First-principles data

* ScZn3 (space group Pnma): r²SCAN reflectance at a wavelength of 450 nm 53 %, reflectance at a wavelength of 550 nm 60 %, reflectance at a wavelength of 633 nm 59 %, reflectance at a wavelength of 650 nm 59 %
* ZrAgIn (space group P-6m2): r²SCAN reflectance at a wavelength of 450 nm 44 %, reflectance at a wavelength of 550 nm 49 %, reflectance at a wavelength of 633 nm 56 %, reflectance at a wavelength of 650 nm 57 %
* Ca4Pd (space group I41/amd): r²SCAN reflectance at a wavelength of 450 nm 56 %, reflectance at a wavelength of 550 nm 68 %, reflectance at a wavelength of 633 nm 75 %, reflectance at a wavelength of 650 nm 76 %
* SbN2Te2 (space group C2/m): r²SCAN+rVV10 reflectance at a wavelength of 450 nm 45 %, reflectance at a wavelength of 550 nm 37 %, reflectance at a wavelength of 633 nm 26 %, reflectance at a wavelength of 650 nm 27 %
* ScPd5Au2 (space group Pbam): r²SCAN reflectance at a wavelength of 450 nm 56 %, reflectance at a wavelength of 550 nm 56 %, reflectance at a wavelength of 633 nm 61 %, reflectance at a wavelength of 650 nm 61 %
* Nb8PdGe2Sb4 (space group I-42m): r²SCAN reflectance at a wavelength of 450 nm 48 %, reflectance at a wavelength of 550 nm 52 %, reflectance at a wavelength of 633 nm 55 %, reflectance at a wavelength of 650 nm 55 %
* Sr2ZnSnN (space group P2_1/m): r²SCAN+rVV10 reflectance at a wavelength of 450 nm 35 %, reflectance at a wavelength of 550 nm 41 %, reflectance at a wavelength of 633 nm 40 %, reflectance at a wavelength of 650 nm 40 %
* La4SiPBr2 (space group P2/m): r²SCAN+rVV10 reflectance at a wavelength of 450 nm 26 %, reflectance at a wavelength of 550 nm 23 %, reflectance at a wavelength of 633 nm 22 %, reflectance at a wavelength of 650 nm 22 %
* Na3PdAs3 (space group C2/m): r²SCAN reflectance at a wavelength of 450 nm 29 %, reflectance at a wavelength of 550 nm 30 %, reflectance at a wavelength of 633 nm 28 %, reflectance at a wavelength of 650 nm 28 %
* U2Ru3Be (space group R-3m): r²SCAN reflectance at a wavelength of 450 nm 61 %, reflectance at a wavelength of 550 nm 65 %, reflectance at a wavelength of 633 nm 64 %, reflectance at a wavelength of 650 nm 64 %
* Y2RuGa (space group P4/mmm): r²SCAN reflectance at a wavelength of 450 nm 47 %, reflectance at a wavelength of 550 nm 51 %, reflectance at a wavelength of 633 nm 53 %, reflectance at a wavelength of 650 nm 53 %
* Ni2Al5 (space group P6_3/mmc): r²SCAN reflectance at a wavelength of 450 nm 61 %, reflectance at a wavelength of 550 nm 63 %, reflectance at a wavelength of 633 nm 60 %, reflectance at a wavelength of 650 nm 60 %
* CoAl3 (space group P4_2/mnm): r²SCAN reflectance at a wavelength of 450 nm 47 %, reflectance at a wavelength of 550 nm 48 %, reflectance at a wavelength of 633 nm 46 %, reflectance at a wavelength of 650 nm 47 %
* NiRu3P4 (space group Pm): r²SCAN reflectance at a wavelength of 450 nm 45 %, reflectance at a wavelength of 550 nm 46 %, reflectance at a wavelength of 633 nm 48 %, reflectance at a wavelength of 650 nm 48 %
* BaPt2Ge2 (space group C2/m): r²SCAN reflectance at a wavelength of 450 nm 40 %, reflectance at a wavelength of 550 nm 49 %, reflectance at a wavelength of 633 nm 47 %, reflectance at a wavelength of 650 nm 47 %
* NaV2Br6 (space group C2/m): r²SCAN+U+rVV10 reflectance at a wavelength of 450 nm 13 %, reflectance at a wavelength of 550 nm 12 %, reflectance at a wavelength of 633 nm 11 %, reflectance at a wavelength of 650 nm 12 %